DFT results

compound; symmetry; theory; result
trigonal Hf₂Zr₃N₄; P3̄m1; r2SCAN; "unit-cell volume 119.2 Å³; number of atoms in the cell 9"
monoclinic Cu₂CdSnSe₃Te; Cm; optB88-vdW; "volume of the conventional unit cell 427.1 Å³; number of atoms in the cell 16"
cubic MgCu₄Tl; F4̄3m; r2SCAN; "unit cell volume 348.8 Å³; number of formula units Z 4"
rock salt zirconium monophosphide; -; PBEsol; "cell volume V 143.4 Å³; number of formula units Z 4"
SrCaAuP; F-43m; PBEsol; "volume of the unit cell 378.4 Å³; number of formula units Z 4; volume per atom 23.65 Å³"
tetragonal HgPbS₂; P4̄m2; HSE06; "unit-cell volume (4 atoms) 122.5 Å³; volume per atom 30.63 Å³"
orthorhombic MgAu₂; Cmcm; r2SCAN; "conventional cell volume (12 atoms) 208.7 Å³; volume per atom 17.39 Å³"
MgZn3Se2Te2; Pmm2; HSE06; "cell volume V 214.9 Å³; number of atoms in the cell 8; volume per atom 26.86 Å³"
tetragonal SrAuSn₃; I4mm; PBE; "unit cell volume 286.9 Å³; number of atoms in the cell 10"
tetragonal lanthanum aluminum germanide; I4₁md; r2SCAN; "cell volume 282.0 Å³; number of atoms in the cell 12"
trigonal GaAl₅As₆; P3m1; PBEsol; unit cell volume (12 atoms) 274.7 Å³
tetragonal Mn₂CN; P4̄m2; r2SCAN; "cell volume 43.72 Å³; number of formula units Z 1"
rhombohedral K₂Ba₃Sr₃; R3m; AM05; "cell volume (hexagonal axes) 1337 Å³; number of formula units Z 3"
MoAl6; Cmcm; r2SCAN; volume of the unit cell (Z = 4) 465.1 Å³
hexagonal In₂Ga₃O₆N; P6₃mc; r2SCAN; "cell volume (24 atoms) 276.2 Å³; volume per atom 11.51 Å³"
trigonal BAl₃N₂P₂; P3m1; MACE-MPA-0 (machine-learned potential); "unit cell volume 116.2 Å³; number of formula units Z 1"
cubic Ca₆VO₈; Fm3̄m; r2SCAN; "cell volume V 828.6 Å³; number of formula units Z 4"
WS2; P-6m2; rev-vdW-DF2; "unit cell volume 166.8 Å³; number of atoms in the cell 9"
WTa; Ama2; PET-OMat-S (machine-learned potential); "conventional cell volume (16 atoms) 279.8 Å³; volume per atom 17.49 Å³"
hexagonal CaYSe₂; P6₃/mmc; AM05; "cell volume V 194.8 Å³; number of atoms in the cell 8"
rock salt carborundum; -; r2SCAN; unit-cell volume (8 atoms) 65.36 Å³
LiPoO2Br; P21/m; r2SCAN; "volume of the conventional unit cell 187.2 Å³; number of atoms in the cell 10"
Fr4AgBr3; Cmmm; optB88-vdW; "unit-cell volume 816.2 Å³; number of formula units Z 2"
cubic TiTaMo₂; Fm3̄m; r2SCAN+SOC; "cell volume V (16 atoms) 259.0 Å³; volume per atom 16.19 Å³"